Crystal; Symmetry; Functional; Remark; Result
amorphous Ag5Sn5Se78S12; -; r²SCAN+rVV10; a learned potential made the glass; "density (d) 4.455 g/cm³; tensile modulus 16.4 GPa; mean coordination number (MCN) 2.41; average bond length 2.452 Å; per-atom formation energy 0.0446 eV per atom"
monoclinic Ag1 Cd1 Na1 S2; P2/m, no. 10; r²SCAN+rVV10; -; "theoretical density 4.83 g/cm³; formation energy with respect to competing phases 15 meV per atom; cohesion energy 3.11 eV per atom"
48.4Al2O3-36.1SiO2-15.6La2O3 glass (mol%); -; r²SCAN+rVV10; a learned potential made the glass; "density (d) 3.652 g/cm³; tensile modulus 94.574 GPa; avg. CN of cations 4.771; average bond length 1.974 Å; per-atom formation energy -3.280 eV per atom"
monoclinic Cu1 Te2 Y1; P2/m, no. 10; r²SCAN+rVV10; -; "theoretical density 6.16 g/cm³; formation energy with respect to competing phases 22 meV per atom; cohesion energy 4.43 eV per atom"
rhombohedral Ba1 Cs1 F3; R3c, no. 161; r²SCAN+rVV10; -; "theoretical density 4.50 g/cm³; formation energy with respect to competing phases 72 meV per atom; cohesion energy 4.76 eV per atom"
HfNb3S2; Pmma; r2SCAN meta-GGA; -; "theoretical density 7.90 g/cm³; cohesion energy 6.19 eV per atom; density of states at the Fermi level 0.424 per eV per atom"
rhombohedral B2 Ba1 O6 Sn1; R-3, no. 148; r2SCAN meta-GGA; -; "theoretical density 4.803 g/cm³; mean nearest-neighbour distance 1.578 Å; a-axis length 5.040 Å; unit-cell parameter c 17.62 Å; average Sn-site bond length (6 nearest neighbors) 2.051 Å"
monoclinic Bi1 Pb1 Pd5; Cm, no. 8; DFT-LDA; -; "theoretical density 13.49 g/cm³; density of states at the Fermi level 0.39 per eV per atom"